Simulation summary

We ran r2SCAN meta-GGA on La2NiO4 (space group I4/mmm, No. 139) (remark: not the ground state) and found that its cell volume V is 188.4 Å³ and its number of formula units Z is 2.

When δ-niobium(III) nitride is calculated with r2SCAN meta-GGA, the cell volume V (Z = 4) is 85.84 Å³.

We ran DFT-LDA on KLaCu2Sb2 (space group C2/m, No. 12) and found that its unit cell volume is 878.4 Å³, its number of formula units Z is 6 and its volume per atom is 24.40 Å³.

We ran r2SCAN meta-GGA on CaAgSb (space group P63mc) and found that its cell volume is 150.3 Å³ and its number of atoms in the cell is 6.

When Ga2Al2As3Bi (space group R3m, No. 160) is calculated with DFT (PBEsol), the conventional cell volume (hexagonal axes, 24 atoms) is 595.8 Å³.

When ZnGeSe (space group P3m1, No. 156) is calculated with rev-vdW-DF2, the cell volume V is 60.10 Å³ and the number of atoms in the cell is 3.

When Pb2Sn2SeTe3 (space group Cmmm, No. 65) is calculated with PET-OMAD-S (machine-learned potential), the cell volume (16 atoms) is 498.0 Å³.

We ran r2SCAN+U on Tl2V5O13 (space group I4mm, No. 107) and found that its conventional cell volume (40 atoms) is 650.0 Å³.